Simulation summary

* ordered Si₀.₅Sn₀.₅ (Imm2): GFN1-xTB (tight binding) cell volume (8 atoms) 229.1 Å³
* Hg₂Zn₃STe₄ (R3m): Stillinger-Weber (force field) cell volume (hexagonal axes) 847.5 Å³, number of atoms in the cell 30, volume per atom 28.25 Å³
* cobalt sulfarsenide (P2/m): GGA-PBEsol cell volume (6 atoms) 87.34 Å³, volume per atom 14.56 Å³
* K2SnBr4 (C2/m): r2SCAN meta-GGA cell volume 494.1 Å³, number of atoms in the cell 14
* Sr₂AgAs (R3̄m): PBEsol+D3(BJ) cell volume (hexagonal axes, Z = 3) 368.1 Å³, volume per atom 30.68 Å³
* BSc₃N₄ (Imm2): revTPSS cell volume 200.0 Å³, number of formula units Z 2, volume per atom 12.50 Å³
* BaAu₂ (P6/mmm): HSE06 hybrid DFT cell volume 86.75 Å³, number of atoms in the cell 3
* Li3Mg(CO3)(PO4) (P21): r2SCAN meta-GGA cell volume 262.1 Å³, number of formula units Z 2
* V2CuAl (P3m1): GGA-PBE cell volume 54.56 Å³, number of formula units Z 1
* Ba3Fe2O6 (P21/c): r2SCAN+U cell volume (Z = 2) 414.7 Å³, volume per atom 18.85 Å³
* Ti₂Pt₂GeSi (R3m): PET-OMAD-S (machine-learned potential) cell volume (hexagonal axes) 304.7 Å³, number of formula units Z 3, volume per atom 16.93 Å³
* Fe₃Co (Pmmn): HSE06 hybrid DFT (remark: doubtful: it relaxed to a cell whose proportions differ from the given one's by over 8%) cell volume 99.84 Å³, number of formula units Z 2
* ordered CoGe₀.₂₅Si₀.₇₅ (R3): DFT-LDA cell volume (hexagonal axes) 256.3 Å³, number of atoms in the cell 24
* α-zirconium monosilicide (Pnma): GGA-PBEsol cell volume 138.4 Å³, number of atoms in the cell 8, volume per atom 17.30 Å³
* Y₄Hf₃ZrO₁₄ (R3̄m): SevenNet-l3i5 (machine-learned potential) cell volume (hexagonal axes, 66 atoms) 879.5 Å³
* MgCdHg₂S₄ (I4̄2m): GGA-PBEsol cell volume 392.5 Å³, number of formula units Z 2
* ScTaNbO₂N₃ (Cmc2₁): r2SCAN meta-GGA cell volume 415.4 Å³, number of atoms in the cell 32
* Ti₃MoIr₂ (Cmmm): r2SCAN+SOC cell volume (12 atoms) 179.5 Å³
* La₂CuZnSi₂ (P6̄m2): GGA-PBEsol cell volume (Z = 1) 127.6 Å³
* Ca₅Al₅Sb (P6̄m2): r2SCAN meta-GGA cell volume 277.3 Å³, number of atoms in the cell 11
* CaTiF₅ (C2/c): r2SCAN meta-GGA cell volume (Z = 4) 416.9 Å³
* VRh₃ (R3̄m): HISS cell volume (hexagonal axes) 156.8 Å³, number of atoms in the cell 12
* CsInNb₂O₇ (P4/mmm): MACE-MPA-0 (machine-learned potential) cell volume 180.1 Å³, number of atoms in the cell 11
* LaRu₂P₂ (I4/mmm): PET-OMAD-S (machine-learned potential) cell volume (10 atoms) 170.7 Å³, volume per atom 17.07 Å³
* LaYFe₂Si₂ (P4/nmm): r2SCAN meta-GGA cell volume 233.0 Å³, number of atoms in the cell 12, volume per atom 19.42 Å³
* MgAl₂Si₆O₁₆ (P1): r2SCAN meta-GGA cell volume (Z = 1) 342.8 Å³
* K₂PdAs₂ (Cmcm): r2SCAN meta-GGA cell volume (20 atoms) 565.2 Å³
* cubic diamond (carbon): DFT-LDA cell volume 43.92 Å³, number of atoms in the cell 8
* TcMn2Os (P4/mmm): r2SCAN meta-GGA cell volume (Z = 1) 54.32 Å³
* KBaAu2Al2 (Cm): GGA-PBE cell volume (Z = 2) 322.7 Å³, volume per atom 26.89 Å³
* Mg₃₂CrV₇O₄₀ (P2/m): r2SCANh cell volume 752.8 Å³, number of formula units Z 1
* rock-salt silver fluoride: DFT-LDA cell volume 110.0 Å³, number of formula units Z 4